Simulation summary

Calculations on Ge$_{5}$La$_{2}$Pd$_{3}$ (Ibam) with DFT (r2SCAN) yield a unit cell volume of 782.4 Å³ and a number of formula units Z of 4. Calculations on CsRbGeBr4 (I4mm) with DFT (PBEsol) yield a unit cell volume of 511.4 Å³ and a number of atoms in the cell of 14. Calculations on Pt3Li (R-3m) with DFT (r2SCAN) yield a unit cell volume (hexagonal axes, 12 atoms) of 171.3 Å³. With r²SCAN+rVV10, we obtain for C$_{10}$H$_{10}$AuCl$_{5}$N$_{2}$ (Ibam) a unit cell volume (Z = 4) of 1426 Å³. Calculations on wurtzite MgO (P63mc) with rigid-ion Morse (force field) yield a unit cell volume (4 atoms) of 48.24 Å³ and a volume per atom of 12.06 Å³. Calculations on F$_{4}$PbSr (R-3m) with DFT (PBE) yield a unit cell volume (hexagonal axes, Z = 3) of 312.9 Å³. Calculations on GaMgRh$_{2}$ (Fm-3m) with rMS-RPBEl yield a unit cell volume of 224.6 Å³, a number of formula units Z of 4 and a volume per atom of 14.04 Å³. With r²SCAN+rVV10, we obtain for In$_{2}$NiSb$_{3}$ (C2/c) a unit cell volume of 1175 Å³ and a number of formula units Z of 8. With DFT (r2SCAN), we obtain for MgPt$_{6}$Sn (P4/mmm) a unit cell volume (Z = 1) of 125.7 Å³. With LC-ωPBE, we obtain for H$_{6}$IrKPb (F-43m) a unit cell volume (36 atoms) of 450.8 Å³. Calculations on zinc-blende ScN (F-43m) with SevenNet-0 (machine-learned potential) yield a unit cell volume of 117.5 Å³, a number of formula units Z of 4 and a volume per atom of 14.68 Å³. Calculations on HgV (Pm-3m) with MACE-MPA-0 (machine-learned potential) (remark: not the ground state) yield a unit cell volume (Z = 1) of 36.63 Å³ and a volume per atom of 18.32 Å³. Calculations on AlCoTa (Cmmm) with MACE-MPA-0 (machine-learned potential) yield a unit cell volume of 171.3 Å³ and a number of formula units Z of 4. Calculations on BaRh2Ge4S6 (Pbca) with HSEsol yield a unit cell volume of 998.9 Å³ and a number of atoms in the cell of 52. With r²SCAN+U, we obtain for Ca$_{3}$FeO$_{8}$Si$_{2}$ (Pmc2$_{1}$) a unit cell volume (28 atoms) of 360.4 Å³. Calculations on Cu$_{3}$LaO$_{6}$Y$_{2}$ (C2/m) with DFT (PBEsol) yield a unit cell volume of 381.8 Å³ and a number of formula units Z of 2. With DFT (r2SCAN), we obtain for PdNiGe2 (Pmn21) a unit cell volume (8 atoms) of 118.5 Å³ and a volume per atom of 14.81 Å³. With vdW-DF-C09, we obtain for LaLuAl2O6 (R3) a unit cell volume (hexagonal axes) of 316.3 Å³, a number of formula units Z of 3 and a volume per atom of 10.54 Å³. Calculations on Co$_{4}$CrSi$_{4}$Ti$_{3}$ (Pm) with DFT (PBEsol) yield a unit cell volume (Z = 1) of 147.2 Å³ and a volume per atom of 12.27 Å³. Calculations on AlN (F-43m) with DFT (r2SCAN) yield a unit cell volume of 83.44 Å³, a number of atoms in the cell of 8 and a volume per atom of 10.43 Å³. Calculations on CuIrNi (P3m1) with vdW-DF2 yield a unit cell volume (Z = 1) of 41.32 Å³. With optB88-vdW, we obtain for Pb$_{4}$SSr$_{2}$Te$_{5}$ (C2/m) a unit cell volume (24 atoms) of 851.2 Å³ and a volume per atom of 35.47 Å³. Calculations on SrPd3Zn2 (P6/mmm) with DFT (r2SCAN) yield a unit cell volume (Z = 1) of 109.5 Å³. With DFT (r2SCAN), we obtain for CuKS$_{3}$Th (Cmcm) a unit cell volume of 602.9 Å³ and a number of atoms in the cell of 24.